Calculated properties

Calculations on hexagonal BaPt$_{6}$Ga$_{4}$ [P$\bar{6}$m2, #187] with DFT (r2SCAN) yield a formation energy of -0.74 eV per atom.
With DFT (r2SCAN), we obtain for ScTiIr [P-62m] an imaginary part of the interband dielectric function at 0.5 eV of 46, an imaginary part of the interband dielectric function at 0.75 eV of 26, an imaginary part of the interband dielectric function at 1 eV of 24, an imaginary part of the interband dielectric function at 1.25 eV of 21, an imaginary part of the interband dielectric function at 1.5 eV of 20 and an imaginary part of the interband dielectric function at 2 eV of 17.
With DFT (r2SCAN), we obtain for Sr2GaAsN [P21/m] an electric field gradient V$_{zz}$ at Ga of -9.30 ×10²¹ V/m², an asymmetry parameter η of the Ga EFG tensor of 0.24, a modulus of the gallium nuclear quadrupole coupling e²Qq/h of 38.5 MHz, a highest nuclear quadrupole resonance frequency of gallium of 19.4 MHz, an electric field gradient V$_{zz}$ at As of -9.15 ×10²¹ V/m² and an asymmetry parameter η of the As EFG tensor of 0.48.
Calculations on tetragonal Ti$_{3}$Fe$_{2}$Rh [P4/mmm, #123] with DFT (r2SCAN) yield a T$_{C}$ of 761 K, a T$_{MF}$ of 939 K and a Curie-Weiss temperature θ$_{CW}$ of 939 K.
With DFT (r2SCAN), we obtain for a (001)-oriented orthorhombic IrCo$_{6}$Ni$_{5}$ surface [Immm, #71] (10.4 Å film) an E$_{vac}$ − E$_{F}$ of 4.56 eV.
With DFT (r2SCAN), we obtain for Ga4C3 [R-3m] (+1.6% biaxial strain in the (0001) plane) a total energy per atom referenced to zero strain of 7.853 meV per atom and a half-trace of the in-plane stress tensor (compression negative) of 6.179 GPa.
Calculations on tetragonal CmSi$_{2}$ [I4$_{1}$/amd, #141] with DFT (r2SCAN) yield a D(E$_{F}$) of 0.44 per eV per atom.
Calculations on tetragonal Sc$_{5}$Ni$_{2}$Au [I4/mcm, #140] with DFT (r2SCAN) yield a Sc 3d orbital occupancy per atom of 1.9, a mean energy of the filled scandium 3d states measured from the Fermi level of -1.66 eV, a Ni 3d orbital occupancy per atom of 8.9, a mean energy of the filled nickel 3d states measured from the Fermi level of -2.30 eV, an Au 5d orbital occupancy per atom of 9.6 and a mean energy of the filled gold 5d states measured from the Fermi level of -5.24 eV.
With DFT (r2SCAN), we obtain for rhombohedral Y$_{3}$Ir$_{7}$Ga$_{2}$ [R$\bar{3}$m, #166] an intraband plasma frequency of 2.10 eV, an rms Fermi velocity ⟨v_F²⟩^(1/2) of 2.29 ×10⁵ m/s, a ρ$_{0λ}$ product of 27.7 ×10⁻¹⁶ Ω m², a min. plasma freq. of 2.04 eV, a max. plasma freq. of 2.12 eV and a ρ × λ (best axis) of 27.1 ×10⁻¹⁶ Ω m².
Calculations on tetragonal Au$_{3}$Ni$_{5}$ [I$\bar{4}$m2, #119] (spins ferromagnetic) with vdW-DF-C09 yield a density of electronic states g(E) within roughly 0.4 eV on either side of the Fermi level of 1.505 states/eV per atom, a spin polarization near E$_{F}$ of -51.27 % and a maximum local spin moment of 0.521 μ_B.
With DFT (r2SCAN), we obtain for orthorhombic Cs$_{2}$ZnSn [Cmcm, #63] a density-of-states mass of conduction electrons of 0.96 mₑ, a 300 K effective density of conduction-band states N$_{C}$ of 2.4e+19 cm⁻³, an energy offset of the second conduction band from the first of 0.23 eV, a hole effective mass of 1.4 mₑ, a hole density-of-states effective mass of 1.5 mₑ and an effective valence band density of states (300 K) of 4.8e+19 cm⁻³.
With DFT (r2SCAN), we obtain for orthorhombic Ca$_{3}$PN [Pnma, #62] an rms atomic displacement of calcium per Cartesian direction at 0 K of 0.053 Å, an rms atomic displacement of phosphorus per Cartesian direction at 0 K of 0.057 Å and an rms atomic displacement of nitrogen per Cartesian direction at 0 K of 0.058 Å.